Calculated properties

r²SCAN gives Mn6MoO12 in R-3, rhombohedral a density of 5.27 g/cm³, an energy relative to competing phases of 77 meV/atom and an E_coh of 5.12 eV/atom.

In the lab, TiRh (phase not stated) shows a density of 8.31 g/cm³. r²SCAN predicts that L10 TiRh has a density of 8.50 g/cm³.

PBEsol gives Sn2BiPSe5 in Cmc21 a density of 6.045 g/cm³, a mean NN distance of 2.682 Å, a unit-cell edge length a of 3.848 Å, a lattice parameter b of 16.80 Å, a unit-cell parameter c of 14.82 Å and an average distance from the P site to its 6 nearest neighbors of 2.601 Å.

r²SCAN gives Al2IrO6 in P-31c, trigonal a density of 6.72 g/cm³, an energy relative to competing phases of 123 meV/atom and an E_coh of 5.53 eV/atom.

When PbSc2Se4 (orthorhombic) is measured, the density is 5.9808 g/cm³ (calculated from lattice parameters, X-ray diffraction). r2SCAN+rVV10 predicts that PbSc2Se4 in Pnma, orthorhombic has a density of 5.97 g/cm³, an energy relative to competing phases of 5 meV/atom and an E_coh of 4.79 eV/atom.

r²SCAN gives HfAs in Cmcm, orthorhombic a density of 10.91 g/cm³, an energy relative to competing phases of 88 meV/atom, an E_coh of 5.72 eV/atom and a total DOS at the Fermi energy of 0.47 per eV per atom.

r²SCAN gives MgGeTeO6 in P42nm a density of 5.75 g/cm³, an energy relative to competing phases of 6 meV/atom and an E_coh of 4.55 eV/atom.

r2SCAN+rVV10 gives Sc3InN2 in P63/mmc a density of 5.12 g/cm³, an energy relative to competing phases of 7 meV/atom, an E_coh of 5.84 eV/atom and a total DOS at the Fermi energy of 0.34 per eV per atom.

r2SCAN+rVV10 predicts that amorphous Al56Si31Ti13 oxide (remark: a learned potential made the glass) has a density of 2.888 g/cm³, a Young modulus of 105.337 GPa, a mean cationic coordination number ⟨CN⟩ of 4.413, an average bond length of 1.767 Å and a formation energy E_f of -3.114 eV/atom.

In the lab, NbO2 (P42/mnm) shows a density of 5.9 g/cm³ (rutile type). In the lab, NbO2 (tetragonal, I41/a) shows a cohesive energy of 6.9272 eV per atom (0 K). r²SCAN gives rutile NbO2 a density of 5.87 g/cm³, an energy relative to competing phases of 50 meV/atom, an E_coh of 6.76 eV/atom and a total DOS at the Fermi energy of 0.48 per eV per atom.

r²SCAN gives Sr2HfSe4 in I4/mmm, tetragonal a density of 5.390 g/cm³, a mean NN distance of 2.714 Å, a unit-cell edge length a of 5.120 Å, a unit-cell parameter c of 15.74 Å and an average distance from the Sr site to its 9 nearest neighbors of 3.457 Å.

r²SCAN gives LaPtCuAl2 in P4/nmm, tetragonal a density of 7.81 g/cm³.